Simulation summary

chalcopyrite BeSnAs2, electrons
functional: r2SCAN with spin–orbit coupling
remark: The undoped crystal's own electrons and holes change the coefficient by 10 μV/K or more up to 10¹⁸ per cm³ at 900 K, and the second set's often at heavier doping and lower temperature too. Those values hang on the gap, and on giving electrons and holes the same relaxation time. r2SCAN usually makes a gap too narrow. HSE06 gives these bands a gap of 1.22 eV
thermoelectric power (TEP) at 300 K with doping of 1e+18 per cubic centimetre: -440 uV/K
thermoelectric power (TEP) at 300 K with doping of 1e+19 per cubic centimetre: -247 uV/K
thermoelectric power (TEP) at 300 K with doping of 1e+20 per cubic centimetre: -94 uV/K
thermoelectric power (TEP) at 300 K with doping of 1e+21 per cubic centimetre: -50 uV/K

Ti2AlC(0001) [P63/mmc] on a silver tetrafluoroaurate (110) [I4/mcm] substrate
functional: r2SCAN+rVV10 with HSE06 band edges
remark: this method failed a lab check: a barrier's change between two metals on one substrate
φBn: 1.32 eV
φBp: 0.99 eV

La2MgNiO6 [R-3, no. 148], temp. 300 K
functional: r2SCAN+U
median mean free path Λ of thermal energy carriers: 3.7 nm
median vg of heat-carrying phonons: 2.4 km/s
median lifetime of the phonons responsible for heat conduction: 2.2 ps

Fe3Sb2O4Br4 [Cmce, no. 64]
functional: r2SCAN+U+rVV10
TCW: -21 K

ZrOs2 [P63/mmc, no. 194]
functional: DFT-r2SCAN
⟨V_Bader⟩(Zr): 13.1 Å³
⟨V_Bader⟩(Os): 18.5 Å³

fergusonite YNbO4, Y(Nb) center
functional: r2SCAN with HSE06 band edges
remark: further charges may be stable
double acceptor level (1-/2-) above Ev: 1.44 eV
double acceptor level (1-/2-) below Ec: 3.80 eV

SrCaMg2Sn2 [P3m1, no. 156], electrons
functional: r2SCAN with spin–orbit coupling
remark: The undoped crystal's own electrons and holes change the coefficient by 10 μV/K or more up to 10²⁰ per cm³ at 300 K, up to 10²⁰ at 600 K and up to 10²⁰ at 900 K, and the second set's often at heavier doping and lower temperature too. Those values hang on the overlap, and on giving electrons and holes the same relaxation time. r2SCAN can close a real gap. HSE06 gives these bands no gap
highest power factor normalised by the relaxation time at 300 K: 5.0 ×10¹⁰ W/(m K² s)
highest power factor normalised by the relaxation time at 600 K: 18 ×10¹⁰ W/(m K² s)
highest power factor normalised by the relaxation time at 900 K: 35 ×10¹⁰ W/(m K² s)

CsCo2PdCl8 [R-3]
functional: r2SCAN+U+rVV10
⟨μ_spin(Co)⟩ including induced moments: 3 μB
⟨μ_spin(Pd)⟩ including induced moments: 1 μB